Simulation summary

Al$_7$P$_4$As$_3$ (R3m); MACE-MPA-0 (machine-learned potential); unit cell volume (hexagonal axes, 42 atoms) 915.4 Å³
ZrPdCuIn (F-43m); DFT-LDA; unit cell volume 259.5 Å³; number of atoms in the cell 16; volume per atom 16.22 Å³
Na3Er4CuPd24O32 (No. 44); r2SCAN meta-GGA; unit-cell volume 1518 Å³; number of formula units Z 2
ZrCu$_2$BaSe$_4$ (I222); r²SCAN+rVV10; cell volume 423.4 Å³; number of formula units Z 2; volume per atom 26.46 Å³
Ti4Ru3Cu (C2/m); GGA-PBEsol; volume of the conventional unit cell 450.4 Å³; number of formula units Z 4; volume per atom 14.07 Å³
Zn$_2$Cd$_2$S$_3$Se (P3m1); PET-OMat-S (machine-learned potential); cell volume V 191.9 Å³; number of formula units Z 1
Ni$_5$CoPdMn (Pmm2); PW91; cell volume (8 atoms) 93.95 Å³; volume per atom 11.74 Å³
Rb$_4$Te$_3$Se (Pm); revTPSS; cell volume 311.9 Å³; number of formula units Z 1
ordered Mg$_{0.5}$Cd$_{0.5}$S$_{0.5}$Te$_{0.25}$Se$_{0.25}$ (Pm); MACE-MPA-0 (machine-learned potential); cell volume 226.9 Å³; number of atoms in the cell 8; volume per atom 28.36 Å³
NbCs$_3$O$_4$ (Imm2); r2SCAN meta-GGA; unit cell volume 418.9 Å³; number of atoms in the cell 16
Be$_2$AuRu (Fm$\bar{3}$m); r²SCAN+rVV10; unit-cell volume 179.4 Å³; number of formula units Z 4
NiWSi (Pnma); SevenNet-l3i5 (machine-learned potential); volume of the conventional unit cell 154.7 Å³; number of formula units Z 4; volume per atom 12.89 Å³
CBr$_2$S$_4$ (Pna2$_1$); rVV10; unit cell volume (28 atoms) 668.3 Å³
chalcopyrite zinc tin nitride; GGA-PBEsol; cell volume V 214.3 Å³; number of atoms in the cell 16
Hf2SSeTe2 (Imm2); MACE-MPA-0 (machine-learned potential); cell volume 348.3 Å³; number of formula units Z 2
Al$_5$GaTe$_9$ (Cm); r2SCAN meta-GGA; unit cell volume 980.7 Å³; number of formula units Z 2